Simulation summary

* Ba5Si8O21(100) [No. 15], outermost layer O, subsurface Ba, from the bulk band edges: HSE surface ionization energy 7.26 eV
* TiVO3 [R-3]: r2SCAN+U mean on site force constant (Ti) 328 N/m, mean on site force constant (V) 226 N/m, mean on site force constant (O) 202 N/m
* C10H4Cl5NO2S [P-1]: HSE calculated band gap 3.15 eV
* 3R-WS2 [No. 160]: r2SCAN+rVV10 density 7.569 g/cm³, mean distance to the nearest neighbour 2.409 Å, lattice constant a 3.175 Å, lattice constant c 18.69 Å, shortest distance from W to another atom 2.408 Å [measured: density = 7.73 g/cm³ (3R), a = 3.149, c = 18.434 Å (3R)]
* CaLa2MgNi [No. 123]: r²SCAN nearest neighbours (Mg–Ni) 2.63 Å, nearest neighbours (La–Ni) 2.73 Å, nearest neighbours (Ca–La) 3.79 Å
* Sr2AlGeP [No. 11], germanium vacancy: r2SCAN+rVV10 with HSE06 band edges (remark: further charges may be stable) unpaired electrons (charge +2) 0.00, unpaired electrons (charge +1) 1, unpaired electrons (charge 0) 0.00
* K3Cu2PdBr9 [P-3m1]: r2SCAN+U+rVV10 absorption of a small sphere in water (400 to 700 nm) 30 μm²/μm³, absorption of a small sphere in water (700 to 1350 nm) 19 μm²/μm³
* Y5NiRu4 [No. 123]: r²SCAN shear modulus 49.1 GPa, Young's modulus 129 GPa, Poisson ratio 0.31, density 7.75 g/cm³, hydrostatic bulk modulus 112 GPa, universal anisotropy index 0.45